Within r2SCAN, the (010) surface of Ti3Ir2NiIn2Al in Amm2 (6.3 Å film) is found to have a DOS near E$_{F}$ (about ±0.2 eV) of 1.016 states/eV per atom. ordered Mg$_{0.2}$Cd$_{0.8}$O in I4/m, tetragonal was studied in PBEsol, where its DOS near E$_{F}$ (about ±0.2 eV) equals 0.128 states/eV per atom. Within MS1, ordered Sn$_{0.125}$Ge$_{0.25}$Si$_{0.625}$ in P3m1, trigonal is found to have a DOS near E$_{F}$ (about ±0.2 eV) of 0.086 states/eV per atom. Within PBEsol+D3(BJ), Ba$_{3}$AlO in Pm$\bar{3}$m, cubic is found to have a DOS near E$_{F}$ (about ±0.2 eV) of 0.909 states/eV per atom. Within WC, LaPd in Pnma, orthorhombic is found to have a DOS near E$_{F}$ (about ±0.2 eV) of 0.717 states/eV per atom. Within HSE06, Ni6AgAu in P4/mmm (no spin) is found to have a DOS near E$_{F}$ (about ±0.2 eV) of 0.903 states/eV per atom and a total energy relative to the FM-initialised calculation of 408.1 meV per Ni atom. NbSiP in P4/nmm, tetragonal (+3% shear strain between [001] and [110]) was studied in TPSS, where its DOS near E$_{F}$ (about ±0.2 eV) equals 0.200 states/eV per atom, its energy relative to the unstrained structure equals 1.807 meV/atom and its τ equals 1.723 GPa. B$_{4}$N$_{2}$PAs in R3m, rhombohedral (+0.8% uniaxial strain along [11-20]) was studied in AM05, where its DOS near E$_{F}$ (about ±0.2 eV) equals 0.026 states/eV per atom. Within r2SCAN, RuCo$_{4}$Al$_{5}$ in Cmmm, orthorhombic (-2.4% biaxial strain in the (001) plane, other dimensions held) is found to have a DOS near E$_{F}$ (about ±0.2 eV) of 0.256 states/eV per atom, an energy relative to the unstrained structure of 22.40 meV/atom and an avg. in-plane stress (+ = tension) of -13.15 GPa. YZrSnC in P$\bar{3}$m1, trigonal was studied in HSE06, where its DOS near E$_{F}$ (about ±0.2 eV) equals 0.330 states/eV per atom, its G$_{H}$ equals 68.56 GPa, its E$_{Hill}$ equals 169.7 GPa, its elastic stiffness c11 equals 200.2 GPa, its elastic stiffness c12 equals 66.34 GPa and its elastic stiffness c13 equals 57.45 GPa. CaPtAl$_{2}$ in R3m, rhombohedral was studied in HSE06, where its DOS near E$_{F}$ (about ±0.2 eV) equals 0.347 states/eV per atom and its avg. Fermi velocity v$_{F}$ equals 8.095 10⁵ m/s. Within SG4, Cu2HgSnSTe3 in Cm is found to have a DOS near E$_{F}$ (about ±0.2 eV) of 0.081 states/eV per atom.